Computed values

Calculations on Bi2 Ge2 S5 (P-3m1, #164) with r²SCAN+rVV10 yield a cell volume of 208.9 Å³, a number of atoms in the cell of 9 and a volume per atom of 23.21 Å³. With r²SCAN, we obtain for Zr3Tc2Al intermetallic (P4/mmm, #123) a cell volume (6 atoms) of 109.3 Å³ and a volume per atom of 18.22 Å³. Calculations on HfGe2O6 (Pbcn) with HSE06 yield a cell volume (36 atoms) of 353.9 Å³ and a volume per atom of 9.830 Å³. Calculations on H1 I2 Rb1 (I4/mcm, #140) with PBEsol yield a cell volume of 585.5 Å³ and a number of atoms in the cell of 16. With r²SCAN, we obtain for As2 Ge1 Ni9 (P4/mmm, #123) a cell volume of 133.7 Å³ and a number of formula units Z of 1. With MACE-MPA-0 (machine-learned potential), we obtain for omega-Ti a cell volume (3 atoms) of 51.01 Å³ and a volume per atom of 17.00 Å³. Calculations on the cobalt silicide Co3Si4 (C2/m, #12) with r²SCAN yield a cell volume of 172.6 Å³ and a number of atoms in the cell of 14. With HSE06, we obtain for ScMg3 intermetallic (P6_3/mmc, #194) a cell volume of 183.7 Å³ and a number of formula units Z of 2. Calculations on ZrPt (Cmcm) with rev-vdW-DF2 yield a cell volume of 152.5 Å³ and a number of formula units Z of 4. With r²SCAN+rVV10, we obtain for Te (I422) a cell volume (16 atoms) of 824.5 Å³. Calculations on the potassium lithium arsenide KLi2As (R3m, #160) with r²SCAN yield a cell volume (hexagonal axes, Z = 3) of 303.9 Å³. Calculations on C5H3I2N (Fmm2, #42) with rVV10 yield a cell volume of 693.7 Å³ and a number of formula units Z of 4. Calculations on the lithium copper oxide LiCu2O2 (Pnma, #62) with r²SCAN+rVV10 yield a cell volume of 197.2 Å³ and a number of formula units Z of 4. With r²SCAN+U, we obtain for the barium manganese oxide Ba16Mn16O41 (C2/m, #12) a cell volume (Z = 2) of 2035 Å³ and a volume per atom of 13.94 Å³. Calculations on the potassium indium selenide KInSe2 (I4/mcm, #140) with r²SCAN yield a cell volume (Z = 4) of 461.1 Å³. Calculations on TlAsP2Te6 (P21) with PBEsol yield a cell volume of 586.9 Å³ and a number of formula units Z of 2. Calculations on LaRu2Ga3 (P6/mmm) with HSE06 yield a cell volume (Z = 1) of 107.4 Å³ and a volume per atom of 17.89 Å³. Calculations on the gallium nitride GaN with GFN1-xTB (tight binding) yield a cell volume of 51.84 Å³, a number of formula units Z of 2 and a volume per atom of 12.96 Å³. With MACE-MPA-0 (machine-learned potential), we obtain for CdIn2GeBi4 (I-42m) a cell volume (Z = 2) of 601.3 Å³. With HSE06, we obtain for Ca2Zn2SiGa (P-6m2) a cell volume (Z = 1) of 131.9 Å³. With rev-vdW-DF2, we obtain for ordered NbS1.25Se0.75 (P3m1, #156) a cell volume of 245.6 Å³, a number of atoms in the cell of 12 and a volume per atom of 20.47 Å³. With r²SCAN, we obtain for the cesium barium mercury fluoride CsBaHgF6 (Imma, #74) a cell volume of 763.9 Å³ and a number of formula units Z of 4. Calculations on the zirconium titanium carbide Zr2TiC (P-6m2, #187) with BEEF-vdW yield a cell volume of 137.8 Å³ and a number of atoms in the cell of 8. With PBEsol, we obtain for Ge3 Mg4 Si1 (Amm2, #38) a cell volume of 306.2 Å³ and a number of formula units Z of 2.